When a (100)-oriented Sr2NbO3N surface [Cmcm] (outermost layer O, subsurface Sr, from the bulk band edges) is calculated with DFT-HSE06, the surface electron affinity is 1.88 eV.
When the (001) surface of Ti3Ni4Sb4 [I-42m] (ending in 2 Ni over Sb, from the bulk band edges) is calculated with DFT-HSE06, the surface electron affinity is 3.62 eV.
We ran WC on a (110)-oriented Rb2PdCl3I surface [Amm2] (film thickness 6.2 Å) and found that its surface electron affinity is 3.85 eV.
When a (100)-oriented SrAl2O4 surface [C2] (outermost layer Al2O2, subsurface O, from the bulk band edges) is calculated with DFT-r2SCAN, the surface electron affinity is 2.41 eV.
We ran DFT-PBEsol on a (010)-oriented MgSnZn2O4 surface [Cm] (film thickness 5.0 Å) and found that its surface electron affinity is 2.68 eV.
When a (11-20)-oriented Hg2Zn3SeTe4 surface [R3m] (film thickness 6.5 Å) is calculated with DFT-r2SCAN, the surface electron affinity is 3.95 eV.
When a (11-20)-oriented ZnTiN2 surface [P3m1] (outermost layer ZnTiN2, subsurface ZnTiN2, from the bulk band edges) is calculated with DFT-HSE06, the surface electron affinity is 2.68 eV.
We ran r²SCAN+U on a (010)-oriented Fe10O11 surface [P-1] (outermost layer O, subsurface Fe and O, from the bulk band edges) and found that its surface electron affinity is 3.71 eV.
We ran DFT-HSE06 on the (10-1) surface of BiAsTe3 [P21/m] (ending in 2 Te over As, from the bulk band edges) and found that its surface electron affinity is 4.37 eV.
When a (100)-oriented KCdCl3 surface [Pnma] (outermost layer Cl, subsurface K, from the bulk band edges) is calculated with DFT-HSE06, the surface electron affinity is 3.10 eV.
We ran DFT-HSE06 on a (10-11)-oriented Ag3VSe3S surface [R3m] (outermost layer half a plane of Ag, subsurface 2 Se, from the bulk band edges) and found that its surface electron affinity is 3.17 eV.
We ran DFT-HSE06 on a (110)-oriented Sr2FeSbO6 surface [I4/m] (outermost layer O, subsurface FeSbO2, from the bulk band edges) and found that its surface electron affinity is 3.18 eV.
When a (100)-oriented Ba3AlO4F surface [Pnma] (outermost layer O, subsurface Ba, from the bulk band edges) is calculated with DFT-r2SCAN, the surface electron affinity is -0.02 eV.
We ran DFT-HSE06 on a (001)-oriented Ba3Ga3N5 surface [C2/c] (outermost layer half a plane of Ba, subsurface N, from the bulk band edges) and found that its surface electron affinity is -0.05 eV.
We ran DFT-r2SCAN on the (021) surface plane of CaNi2O3(O2) [Pmmn] (outermost layer 2 O, subsurface O, from the bulk band edges) and found that its surface electron affinity is 5.29 eV.
When a (10-11)-oriented La3AlTiS7 surface [P6_3] (outermost layer half a plane of S, subsurface La, from the bulk band edges) is calculated with DFT-r2SCAN, the surface electron affinity is 3.40 eV.